## orthorhombic intermetallic Ba4Al3Sn (space group Pmm2, orthorhombic)
DFT-r2SCAN results
calculated Eg: 0.00 eV

## monoclinic cesium yttrium beryllium fluoride (CsYBeF6) (space group P21/m, monoclinic)
DFT-HSE06 results
calculated Eg: 9.82 eV

## triclinic Na2InSbI5Br (space group P1, triclinic)
evGW0@PBEsol results
calculated Eg: 2.22 eV

## cubic lithium nitride (Li3N) (space group Pm-3m, cubic), -1% [001] uniaxial strain
DFT-HSE06 results
calculated Eg: 1.67 eV
experiment: unstrained Li3N (P6/mmm): band gap 2.2 eV (300 K)